Computed values

rhombohedral Pt₃Te₄(0001) grown on zircon-type zirconium silicate (100)
functional: r2SCAN+rVV10
remark: this method failed a lab check: work of separation
work of separation: 0.37 J/m²

fcc copper(100) grown on orthorhombic silver copper sulfide (010)
functional: r2SCAN+rVV10
remark: this method failed a lab check: work of separation
work of separation: 1.94 J/m²

Fm-3m AgCl(100) on Pnma PbCl2(001)
functional: r2SCAN+rVV10
work of separation: 0.468 J/m²
shortest distance across: 2.70 Å
interface dipole: 0.582 eV

Pnma NiSi(111) on Fm-3m Au(111)
functional: r2SCAN+rVV10
work of separation: 2.62 J/m²
shortest distance across: 2.44 Å
contact potential: -0.725 eV

orthorhombic dimolybdenum carbide (101) grown on hexagonal holmium(0001)
functional: r2SCAN+rVV10
work of separation: 3.99 J/m²
shortest distance across: 2.38 Å
contact potential: 0.92 eV

tetragonal InGaP₂(112) [zincblende (110)] grown on orthorhombic lanthanum gallate (100)
functional: r2SCAN+rVV10
work of separation: 1.45 J/m²
shortest distance across: 1.96 Å
interface dipole: 1.39 eV

hexagonal beryllium oxide (10-10) grown on tetragonal mercuric iodide (001)
functional: r2SCAN+rVV10
work of separation: 0.34 J/m²
shortest distance across: 2.98 Å
interface dipole: 0.53 eV

hexagonal cadmium selenide (10-10) grown on cubic rubidium hexachloroplumbate (111)
functional: r2SCAN+rVV10
work of separation: 0.36 J/m²
shortest distance across: 2.21 Å
interface dipole: 0.08 eV

P-3m1 MgI2(0001) on R-3m YOF(0001)
functional: r2SCAN+rVV10
work of separation: 0.195 J/m²
shortest distance across: 3.15 Å
interface dipole: -0.184 eV

cubic rhodium silicide (100) grown on orthorhombic magnesium dititanate (001)
functional: r2SCAN+rVV10
remark: this method failed a lab check: work of separation
work of separation: 1.11 J/m²

monoclinic manganese phosphorus trisulfide (001) grown on hexagonal silicon nitride (10-10)
functional: r2SCAN+rVV10
work of separation: 0.54 J/m²
shortest distance across: 2.41 Å
interface dipole: -1.31 eV

Fm-3m TmN(100) on R-3c Al2O3(0001)
functional: r2SCAN+rVV10
work of separation: 1.93 J/m²
shortest distance across: 1.86 Å
interface dipole: 0.37 eV